We ran HSE06 on BaPt [P6$_{3}$/mmc] and found that its formation enthalpy is -0.88 eV/atom.
We ran r²SCAN on tetragonal HoFe4Al8 [I4/mmm] and found that its formation enthalpy is -0.38 eV/atom.
We ran r²SCAN on Ca$_{3}$MgN [Pm$\bar{3}$m] and found that its formation enthalpy is -0.50 eV/atom.
When Cs$_{2}$NaMoBr$_{6}$ [Fm$\bar{3}$m] is calculated with r2SCAN+U+rVV10, the formation enthalpy is -1.59 eV/atom.
We ran r²SCAN on Y$_{3}$HfZr$_{2}$N$_{6}$ [C2/m] and found that its formation enthalpy is -1.98 eV/atom.
We ran r2SCAN+rVV10 on K4Nd3TbSe8 [R-3m] and found that its formation enthalpy is -2.04 eV/atom.
When MoCo$_{2}$Zn [P4/mmm] is calculated with r²SCAN, the formation enthalpy is 0.04 eV/atom.
When TaCoRhZn [F$\bar{4}$3m] is calculated with r²SCAN, the formation enthalpy is -0.41 eV/atom.
When MgCd3Se2S2 [Cmm2] is calculated with r²SCAN, the formation enthalpy is -0.98 eV/atom.
We ran r²SCAN on Ca$_{6}$Rh$_{2}$Pd [Immm] and found that its formation enthalpy is -0.37 eV/atom.
When rubidium hydroxide (RbOH) [P2$_{1}$/m] is calculated with r²SCAN, the formation enthalpy is -1.39 eV/atom. When it is measured, the formation enthalpy is -418.8 kJ/mol, or -1.447 eV/atom (single crystal, 298 K).
We ran r²SCAN on La$_{2}$Co$_{15}$Cu$_{2}$ [R$\bar{3}$m] and found that its formation enthalpy is 0.02 eV/atom.